Calculated properties

r2SCAN run on ZnO(10-10) with a Pt3Zn overlayer finished: specific interfacial energy = 1.49 J/m²
r2SCAN run on Zr2Si on ZnO(10-10) finished: specific interfacial energy = -4.09 J/m²
r2SCAN run on 6H-SiC(000-1) with a Pt2Si overlayer finished: specific interfacial energy = 1.43 J/m²
r2SCAN run on GaN(000-1) with a ScSi overlayer finished: specific interfacial energy = -0.51 J/m²
r2SCAN run on c-BN(110) with a Zr2Cu overlayer finished: specific interfacial energy = 1.91 J/m²
r2SCAN run on Pd on SiGe(110) finished: specific interfacial energy = -3.29 J/m²
r2SCAN run on VCoSi on Si(111) finished: specific interfacial energy = 1.40 J/m²
r2SCAN run on AlGaSb2(110) with a MgCu2 overlayer finished: specific interfacial energy = 0.52 J/m²
r2SCAN run on Si(001) with a Ca2In overlayer finished: specific interfacial energy = 0.06 J/m²
r2SCAN run on AlP(001) with a PdGe overlayer finished: specific interfacial energy = 1.03 J/m²
r2SCAN run on PdH on ZnO(10-10) finished: specific interfacial energy = 0.69 J/m²
r2SCAN run on In2AsP(001) with a CaSi overlayer finished: specific interfacial energy = -0.459 J/m²
r2SCAN run on 4H-SiC(0001) with a TiNi2Ga overlayer finished: specific interfacial energy = 1.80 J/m²
r2SCAN run on Hf5Ge3 on 6H-SiC(0001) finished: specific interfacial energy = 1.80 J/m²
r2SCAN run on ZnS(110) with a PdSn3 overlayer finished: specific interfacial energy = 0.81 J/m²
r2SCAN run on Hf5Si3 on GaN(000-1) finished: specific interfacial energy = 0.58 J/m²
r2SCAN run on ZnO(0001) with a La2Ni3 overlayer finished: specific interfacial energy = -3.79 J/m²
r2SCAN run on AlGaAs2(001) with a ScPd overlayer finished: specific interfacial energy = 0.10 J/m²
r2SCAN run on Rh3Se8 on BP(110) finished: specific interfacial energy = 1.49 J/m²
r2SCAN run on 6H-SiC(0001) with an AuSn overlayer finished: specific interfacial energy = 1.59 J/m²
r2SCAN run on ZnO(000-1) with an Ag overlayer finished: specific interfacial energy = 1.11 J/m²
r2SCAN run on InGaP2(001) with an Y overlayer finished: specific interfacial energy = -3.62 J/m²
r2SCAN run on Cd2SeTe(110) with a HfGa3 overlayer finished: specific interfacial energy = 0.85 J/m²
r2SCAN run on Si(110) with a Gd3Si5 overlayer, with Au segregation finished: specific interfacial energy = 0.74 J/m²
r2SCAN run on O-terminated diamond(001) with a ZrGe overlayer finished: specific interfacial energy = -5.62 J/m²
r2SCAN run on Hf3Si2 on Si(001), with segregated Al finished: specific interfacial energy = 1.09 J/m²
r2SCAN run on PtZn on AlGaN2(10-10) finished: specific interfacial energy = 1.98 J/m²
r2SCAN run on Si(001) with a Hf5Si3 overlayer, with Bi segregation finished: specific interfacial energy = 1.02 J/m²
r2SCAN run on Cd2SeTe(001) with a Ni2Si overlayer finished: specific interfacial energy = 1.37 J/m²
r2SCAN run on 4H-SiC(000-1) with a NbSi2 overlayer finished: specific interfacial energy = 2.55 J/m²
r2SCAN run on AlGaAs2(110) with a ZrSi overlayer finished: specific interfacial energy = 0.33 J/m²
r2SCAN run on InP3 on GaAs(110) finished: specific interfacial energy = 0.78 J/m²